Calculated properties

Q: What does DFT (PBEsol) give for In3GaAl2P6 in P3m1?
A: The unit-cell volume is 273.7 Å³ and the number of formula units Z is 1.

Q: What does rigid-ion Morse (force field) give for Ba2ZrSnO6 in Fm-3m?
A: The unit-cell volume (Z = 4) is 575.8 Å³.

Task: estimate the rigid-ion Morse (force field) result for Ba<sub>2</sub>O<sub>9</sub>Sn<sub>3</sub>Sr in Cmmm.
Answer: unit-cell volume 415.4 Å³ and number of atoms in the cell 30

Task: estimate the DFT (r2SCAN) result for Al<sub>3</sub>Ca<sub>2</sub>Pd<sub>4</sub> in Cmce.
Answer: unit-cell volume 648.4 Å³, number of formula units Z 4 and volume per atom 18.01 Å³

Task: estimate the DFT (r2SCAN) result for NaO<sub>6</sub>UV in P2<sub>1</sub>/c.
Answer: unit-cell volume (Z = 4) 519.5 Å³

Task: estimate the PET-OMat-S (machine-learned potential) result for Cu<sub>4</sub>InLa in F-43m.
Answer: unit-cell volume 407.0 Å³, number of atoms in the cell 24 and volume per atom 16.96 Å³

Q: What does DFT (PBEsol) give for IO<sub>6</sub>SrTl in P312?
A: The unit-cell volume is 137.4 Å³ and the number of formula units Z is 1.

Task: estimate the DFT (r2SCAN) result for BaPdSe3 in P63/mmc.
Answer: unit-cell volume (Z = 2) 262.5 Å³ and volume per atom 26.25 Å³

Q: What does DFT (r2SCAN) give for MgCd2SeTe2 in Imm2?
A: The unit-cell volume is 387.3 Å³ and the number of formula units Z is 2.

Task: estimate the optB86b-vdW result for GeSiSe3 in P21/c.
Answer: unit-cell volume 507.4 Å³ and number of formula units Z 4

Task: estimate the r²SCAN+rVV10 result for AlIrNbTe<sub>5</sub> in P2<sub>1</sub>/m.
Answer: unit-cell volume (Z = 10) 2215 Å³

Task: estimate the r²SCAN+rVV10 result for O<sub>2</sub>Sb in Pbcn.
Answer: unit-cell volume 159.4 Å³ and number of atoms in the cell 12

Q: What does DFT (r2SCAN) give for BGa<sub>2</sub>InN<sub>4</sub> in Pm?
A: The unit-cell volume is 86.98 Å³ and the number of atoms in the cell is 8.

Task: estimate the DFT (PBEsol) result for half-Heusler HfPdSn.
Answer: unit-cell volume (Z = 4) 248.0 Å³ and volume per atom 20.67 Å³

Q: What does PET-MAD-S 1.6 (machine-learned potential) give for Cd8S5Se3 in Pm?
A: The unit-cell volume is 425.3 Å³ and the number of formula units Z is 1.

Task: estimate the PET-OMat-S (machine-learned potential) result for As<sub>2</sub>Sr<sub>2</sub>Zn in P3m1.
Answer: unit-cell volume (5 atoms) 150.7 Å³ and volume per atom 30.13 Å³

Q: What does DFT (r2SCAN) give for Ga<sub>2</sub>IrNi<sub>6</sub>Zn<sub>3</sub> in P1?
A: The unit-cell volume is 142.4 Å³, the number of formula units Z is 1 and the volume per atom is 11.87 Å³.

Q: What does PET-OMat-S (machine-learned potential) give for AgPt<sub>5</sub>Si in P4/mmm?
A: The unit-cell volume is 111.8 Å³ and the number of atoms in the cell is 7.

Q: What does r²SCAN+rVV10 give for FeGa<sub>2</sub>S<sub>5</sub> in Pnma?
A: The unit-cell volume (32 atoms) is 644.5 Å³.

Task: estimate the PET-OMat-S (machine-learned potential) result for CSnTeZn in I2<sub>1</sub>2<sub>1</sub>2<sub>1</sub>.
Answer: unit-cell volume 358.5 Å³, number of atoms in the cell 16 and volume per atom 22.41 Å³

Task: estimate the DFT (r2SCAN) result for Li<sub>2</sub>NpS<sub>6</sub>Zr<sub>2</sub> in C2/m.
Answer: unit-cell volume (22 atoms) 457.2 Å³

Task: estimate the DFT (PBE) result for Cu<sub>7</sub>InO<sub>4</sub> in C2/m.
Answer: unit-cell volume (24 atoms) 356.6 Å³

Q: What does r²SCAN+D3(BJ) give for SSe<sub>6</sub>TeZr<sub>4</sub> in Pm?
A: The unit-cell volume is 316.5 Å³ and the number of formula units Z is 1.

Q: What does DFT (r2SCAN) give for CaO<sub>5</sub>WZn in C2/m?
A: The unit-cell volume (32 atoms) is 541.4 Å³.